Calculations on Ta<sub>2</sub>O<sub>5</sub>–ZrO<sub>2</sub>–SiO<sub>2</sub> glass (48.1 mol% Ta<sub>2</sub>O<sub>5</sub>, 40 mol% ZrO<sub>2</sub>, 11.9 mol% SiO<sub>2</sub>) with r2SCAN+rVV10 (remark: a learned potential made the glass; this method failed its lab check; its conductivities tend to be low) yield a κ<sub>AF</sub> at 100 K of 0.386 W/m·K, a κ<sub>AF</sub> at 150 K of 0.526 W/m·K, a κ<sub>AF</sub> at 200 K of 0.628 W/m·K, a κ<sub>AF</sub> at 250 K of 0.702 W/m·K, a κ<sub>AF</sub> at 400 K of 0.829 W/m·K and a κ<sub>AF</sub> at 500 K of 0.872 W/m·K.
With DFT (r2SCAN), we obtain for ZrZn<sub>2</sub>Ge (I4/mmm) a ratio of absorption cross-section to particle volume for a small sphere suspended in water at wavelengths of 400 to 700 nm of 11 μm²/μm³ and a ratio of absorption cross-section to particle volume for a small sphere suspended in water at wavelengths of 700 to 1350 nm of 4.2 μm²/μm³.
With DFT (r2SCAN), we obtain for Na<sub>2</sub>SrNpO<sub>4</sub> (P2/m) a volume magnetization μ<sub>0M</sub> of 0.29 T.
With GW (G₀W₀@r2SCAN), we obtain for SeS<sub>2</sub> (C2) a calculated smallest direct gap of 2.78 eV, a renormalisation factor Z at the valence-band maximum of 0.75, a renormalisation factor Z at the conduction-band minimum of 0.77, a calculated E<sub>gap</sub> with SO coupling of 2.57 eV and a calculated smallest same-k valence-to-conduction gap with SOC of 2.68 eV.
With DFT (r2SCAN), we obtain for Y<sub>2</sub>Mn<sub>3</sub>CoSi<sub>4</sub> (P-4m2) (remark: doubtful) a ΔH<sub>f</sub> of -0.67 eV per atom.
With DFT (r2SCAN), we obtain for La<sub>2</sub>MgIn<sub>2</sub> (C2/m) an elastic stiffness C44 of 39.4 GPa, an elastic stiffness C55 of 22.7 GPa, an elastic stiffness C66 of 33.1 GPa, an elastic stiffness C15 of 3.3 GPa, an elastic stiffness C25 of -1.4 GPa and an elastic stiffness C35 of 2.0 GPa.
With DFT (r2SCAN), we obtain for Ti<sub>3</sub>Fe<sub>2</sub>Ni (P4/mmm) a Bader partial charge averaged over Ti sites of 1.27 e, a Bader partial charge averaged over Fe sites of -1.26 e and a Bader partial charge averaged over Ni sites of -1.29 e.
With DFT (r2SCAN), we obtain for SrYZn<sub>4</sub> (P6/mmm) an interband imaginary permittivity ε″ at 3 eV of 7.9 and an interband imaginary permittivity ε″ at 5 eV of 5.2.